Simulation summary

* W3FeB4 [Pmm2]: DFT-r2SCAN field gradient Vzz (Fe) 3.62 ×10²¹ V/m², field gradient's asymmetry (Fe) 0.50
* Ti2CaBaN4 [P4mm]: DFT-r2SCAN density 4.63 g/cm³
* CaCu5-type ThIr5(10-10)/hexagonal Cr2AlC(0001): r2SCAN+rVV10 work of separation 4.80 J/m², shortest distance across 2.22 Å, contact potential 0.88 eV
* hexagonal ZnO(11-20)/orthorhombic Bi2SiO5(100): r2SCAN+rVV10 shortest distance across 1.95 Å
* Al4V2Hf [I4/mmm]: DFT-r2SCAN mean Bader basin volume (Hf) 16.5 Å³, mean Bader basin volume (V) 13.4 Å³, mean Bader basin volume (Al) 16.8 Å³
* Ag2GaBSe4 [I-4], holes: r2SCAN + SOC Seebeck coefficient at 300 K (doping 1e+18 per cm³) 617 μV/K, Seebeck coefficient at 300 K (doping 1e+19 per cm³) 421 μV/K, Seebeck coefficient at 300 K (doping 1e+20 per cm³) 238 μV/K, Seebeck coefficient at 300 K (doping 1e+21 per cm³) 99 μV/K
* AgScGeO4 [I-4]: MACE-MPA-0 (machine-learned potential) (remark: without LO-TO splitting) top optical phonon 763 cm-1
* SnLa2O2 [I4/mmm]: DFT-r2SCAN mean Bader basin volume (La) 21.6 Å³, mean Bader basin volume (Sn) 49.1 Å³, mean Bader basin volume (O) 13.7 Å³
* Bi3Al2K3 [Cmcm]: r2SCAN + SOC r2SCAN gap with the coupling 0.41 eV
* CsCrP2O2Se4S [C2]: r2SCAN+rVV10 electrons per atom (filled shells, Cs 5p) 6.0, band centre from the valence band top (filled shells, Cs 5p) -9.29 eV, electrons per atom (filled shells, Cr 3d) 4.5, band centre from the valence band top (filled shells, Cr 3d) -1.67 eV, electrons per atom (filled shells, P 3p) 1.9, band centre from the valence band top (filled shells, P 3p) -5.92 eV
* Ba3LaTa2O9 [P-3m1]: DFT-r2SCAN states at the Fermi level 0.26 per eV per atom
* In4PtPd2Ba [R-3m]: DFT-r2SCAN colour CIELAB (L*) 78, colour CIELAB (a*) 7, colour CIELAB (b*) 18, colour CIELAB (C*) 19
* Pt4RhNb [C2/m]: DFT-r2SCAN shear modulus 105 GPa, Young's modulus 279 GPa, Poisson ratio 0.33, density 17.7 g/cm³, hydrostatic bulk modulus 272 GPa, universal anisotropy index 0.45
* Ca2Sn2Bi3 [C2/m]: r2SCAN+rVV10 resistivity times mean free path along worst axis 190 ×10⁻¹⁶ Ω m²
* Al5Cu2Nd [Immm]: DFT-r2SCAN density 4.92 g/cm³, energy above competing phases 0 meV/atom, states at Fermi level 0.26 per eV per atom
* Ga3BNSb3 [Cm]: DFT-HSE06 volume 21.7 Å³/atom
* Al2Ag3Sc [P6_3/mmc]: DFT-r2SCAN quadrupole coupling size (Al) 8.16 MHz, highest NQR line (Al) 2.45 MHz
* Mn6HfGe6 [P6/mmm]: DFT-r2SCAN mean linear thermal expansion at 300 K 12.2 ppm/K, mean linear thermal expansion from 300 to 1000 K 13.2 ppm/K, fully quasi harmonic thermal expansion at 300 K 13.2 ppm/K, electrons part of thermal expansion 0.3 ppm/K, mean Gruneisen parameter at 300 K 1.85, thermal pressure at 300 K 5.1 MPa/K
* InZnNiPd [F-43m], (110) surface, 6.5 Å slab: DFT (LDA) work function 4.72 eV
* Sc4Sb3 [I-43d]: DFT-r2SCAN plasma frequency 1.00 eV, rms Fermi velocity 1.80 ×10⁵ m/s, resistivity times mean free path 96.5 ×10⁻¹⁶ Ω m², spin polarisation of current 77 %
* Ni9FeTi2 [P4/mmm]: DFT-r2SCAN log moment slope with log volume 0.65, hydrostatic bulk modulus 212 GPa
* aluminum nitride [Fm-3m]: PBEsol on HSE06 bands + SOC electron mobility at 300 K (mean over directions) 798.0 cm²/(V s), hole mobility at 300 K (mean over directions) 70.82 cm²/(V s); vs measured: AlN (P63mc): electron mobility = 426 cm²/(V s), hole mobility = 14 cm²/(V s) (298 K)
* DyKS2 [R-3m], sulfur vacancy defect (VS): r2SCAN+rVV10 with HSE06 band edges (remark: further charges may be stable) zero phonon line (hole capture at charge +1) 1.80 eV, relaxation energy (hole capture at charge +1) 0.79 eV, mean phonon energy (hole capture at charge +1) 21 meV, lower bound on the Huang Rhys factor (hole capture at charge +1) 36.6, classical barrier to nonradiative capture (hole capture at charge +1) 0.33 eV, emission peak if radiative (hole capture at charge +1) 1.02 eV
* Ba2PtZn3Sn4 [P-4m2]: DFT-r2SCAN states at Fermi level with spin-orbit coupling 0.41 per eV per atom